According to r2SCAN+rVV10, TcMn₃Po₄ (No. 50) has a bulk modulus of 19 GPa.
According to r2SCAN, BaMoF6 (P-1) has a bulk modulus of 42 GPa.
According to PBEsol, Pd₂CuAl₃ (No. 123) has an intrinsic resistivity at 300 K of 9.3 μΩ cm.
According to PBEsol, a S dopant on a Cl site (site 1 of 6) in KTcCl₃ (No. 9) (1 out of 24) has an energy of substitution of 0.71 eV.
According to r2SCAN, La₃ZnAl₃Si₂ (No. 189) has a N(E) within ~0.2 eV of E_F of 0.342 states/eV per atom.
According to HSE06, Ac₂O₂Te (No. 139) has a calculated direct band gap of 3.07 eV, a calculated band gap including spin-orbit coupling of 2.63 eV and a calculated minimum direct band gap with spin-orbit coupling of 2.69 eV.
According to r2SCAN, Ga at infinite dilution in Ti₅Al₂C₃ MAX phase (remark: it replaces Al; with a chemical potential of -0.78 eV for the replaced atom) has a solution energy referenced to the solute's elemental chemical potential of -0.98 eV.
According to HSE06, Li₃Mg₂BiO₆ (No. 12) has a wavenumber of the lowest-lying optical phonon at the Brillouin zone centre (negative if imaginary) of 130.7 1/cm.
According to r2SCAN, HfNbSnC (No. 186) has an absolute value of the nuclear quadrupole coupling constant of niobium of 7.60 MHz, a highest Nb NQR frequency of 1.27 MHz, an electric field gradient V_zz at Sn of -26.4 ×10²¹ V/m², a η of the EFG at Sn of 0.00, an electric field gradient V_zz at C of 0.05 ×10²¹ V/m² and a η of the EFG at C of 0.00.
At the r2SCAN level, sodium arsenide (No. 194) (remark: has imaginary modes) shows a min. phonon freq. (imag. as negative) of -24 1/cm, a maximum phonon frequency of 236 1/cm and a highest long-wavelength LO phonon frequency ω_LO of 224 1/cm.
According to r2SCAN, Ta₃WRu₂ (No. 74) has a ρλ product along the least favorable axis of 23.8 ×10⁻¹⁶ Ω m².
At the r2SCAN level, ScAuSi (No. 186) shows an electric field gradient V_zz at Sc of 0.02 ×10²¹ V/m², an electric field gradient V_zz at Si of 2.45 ×10²¹ V/m² and a η of the EFG at Si of 0.00.
At the r2SCAN+rVV10 level, SnS₂O₈ (No. 12) shows a volume of 12.7 A^3/atom.
According to N12, orthorhombic tridymite (silicon dioxide) (No. 20) (sheared by +5.4% between the [001] and [100] axes) has a calculated VBM–CBM gap of 6.11 eV. Measurements on unstrained SiO2 (amorphous, fused silica) find a band gap of 9.0 eV (298 K).
At the r2SCAN+U level, Ta₆V₃O₁₁ (No. 164) shows a calculated direct band gap of 1.33 eV.
At the HSE06 level, Rb3CuO3 (P-1) shows a calculated VBM–CBM gap of 2.67 eV.
At the r2SCAN+U level, the FeB₂O₄(010) surface (No. 2) (O-terminated, with B beneath) shows an E_surf of 0.60 J m-2.
At the PBEsol level, ordered Cd₀.₇₅Zn₀.₂₅S (No. 160) shows a wavenumber of the lowest-lying optical phonon at the Brillouin zone centre (negative if imaginary) of 34.43 1/cm.
According to r2SCAN+U+rVV10 shifted to the HSE06 gap, CdCl2-type nickel(II) iodide has a long-wavelength refractive index of 2.39, a high-frequency dielectric constant of 5.69, a RI at 589 nm of 2.59, a Δn (long-wavelength limit) of 0.094, a double refraction for 589 nm light of 0.117 and a direct absorption onset at α = 1 μm⁻¹ of 2.73 eV.
At the rVV10 level, Ag₂TeF₆ (No. 148) shows a volume of 15.4 A^3/atom.
According to r2SCAN+rVV10, cubic lanthanum(111) on a monoclinic Ba₃P₁₄(010) substrate has a shortest interfacial contact distance of 2.72 angstrom and an interface dipole (ID) of -1.06 eV.
At the r2SCAN level, RhZn₁₅ (No. 187) shows a ρλ product along the least favorable axis of 13.9 ×10⁻¹⁶ Ω m².
According to r2SCAN, the Y₃Ge₅/gallium nitride (0001̄) interface has a γ_int of 0.50 J m-2.
At the r2SCAN level, Y3PdCd3Ge2 (P-62m) shows an electric field gradient V_zz at Y of 2.05 ×10²¹ V/m², a η of the EFG at Y of 0.66, an electric field gradient V_zz at Pd of 3.17 ×10²¹ V/m², a η of the EFG at Pd of 0.00, an absolute value of the nuclear quadrupole coupling constant of palladium of 50.5 MHz and a highest Pd NQR frequency of 15.2 MHz.